VMnRuIr (space group F-43m)
functional: r²SCAN
electrons per atom (filled shells, V 3d): 3.8
band centre from the Fermi level (filled shells, V 3d): -2.89 eV
electrons per atom (filled shells, Mn 3d): 5.5
band centre from the Fermi level (filled shells, Mn 3d): -3.06 eV
electrons per atom (filled shells, Ru 4d): 7.4
band centre from the Fermi level (filled shells, Ru 4d): -3.08 eV

monoclinic Ca2N2S (space group C2/c, No. 15), -0.8% uniaxial strain along [010]
functional: r²SCAN
density of states within about 0.2 eV of the Fermi level: 0.458 states/eV per atom
energy relative to the unstrained cell: 0.219 meV/atom
uniaxial stress, positive in tension: -0.561 GPa

hexagonal Ru3Pt (space group P-6m2, No. 187)
functional: r²SCAN
elastic constant (C11): 560 GPa
elastic constant (C12): 197 GPa
elastic constant (C13): 193 GPa
elastic constant (C33): 543 GPa
elastic constant (C44): 111 GPa

BaLa2Si28N40 (space group P1)
functional: r²SCAN
magnetic moment: 0.00 μB/atom

trigonal RuCo4Ni (space group P3m1, No. 156)
functional: LDA
magnetic moment: 0.97 μB/atom

NbS (space group P63/mmc), started as wurtzite
functional: GFN1-xTB (tight binding)
density of states within about 0.2 eV of the Fermi level: 3.660 states/eV per atom
mean Fermi velocity: 0.881 10⁵ m/s

orthorhombic Fe3B4 (space group Immm, No. 71), (001) slab, Fe-terminated, with B beneath
functional: r²SCAN
work function: 4.13 eV

monoclinic MgTa4O11 (space group C2, No. 5), (010) slab
functional: r²SCAN
surface energy: 1.26 J/m2

monoclinic ScWN3 (space group P21/m, No. 11), at 300 K
functional: r²SCAN
lattice thermal conductivity: 12 W/(m K)
isotopically pure lattice thermal conductivity: 12 W/(m K)
lattice thermal conductivity in 100 nm grains: 7.5 W/(m K)
lattice thermal diffusivity: 5.5 mm²/s
isochoric heat capacity: 2.18 MJ/(m³ K)
heat capacity weighted anharmonic linewidth percent of frequency: 1.6

Ba2SrPd2 (space group P4/mbm)
functional: r²SCAN
mean interband ε2 from 800 to 2500 nm: 25

trigonal SnGe7C4 (space group P3m1, No. 156), +1% uniaxial strain along [11-20]
functional: HSE
volume: 15.9 Å³/atom

rhombohedral CsNdO2 (space group R-3m, No. 166), at 2 GPa
functional: vdW-DF2
lowest optical phonon at the zone centre (negative if imaginary): 50.02 cm⁻¹

monoclinic Cu2HgSnSe3S (space group Cm, No. 8)
functional: r2SCAN+rVV10
shear modulus: 21 GPa
Young's modulus: 58 GPa

Cl_i at the TiSi(010)/Si(110) interface, 1.59×10¹⁴ per cm²
functional: r²SCAN
remark: another sort of site lies lower; the contact is strongly strained; a lone dopant may differ; an idealized interface; this method failed its lab check
energy relative to the main interface site (as an interstitial, in the interior of Si): 2.05 eV
energy relative to the main interface site (as an interstitial, in the interface): 0.00 eV
energy relative to the main interface site (in place of Si, in the first atomic layer of Si): -1.03 eV
energy relative to the main interface site (as an interstitial, in the interior of TiSi): 4.15 eV
energy relative to the main interface site (in place of Si, in the interior of TiSi): 1.88 eV

tetragonal Hf2ZrAgN (space group P4/mmm, No. 123)
functional: r²SCAN
permittivity at 633 nm (ε1): 6.4
permittivity at 633 nm (ε2): 22

gray antimony (Sb), +3% biaxial strain in the (10-10) plane
functional: r²SCAN
lattice constant c: 11.97 Å
density: 6.160 g/cm³
mean distance to the nearest neighbour: 2.901 Å
shortest distance from Sb to its first shell of neighbours: 2.901 Å
longest distance from Sb to its first shell of neighbours: 3.556 Å
strain normal to the (10-10) plane: -2.045 %
expt.: unstrained Sb (antimony, A7 (arsenic type), R-3m): density = 6.7 g/cm³; unstrained Sb (rhombohedral, R-3m): a = 4.307, c = 11.273 Å (hexagonal axes)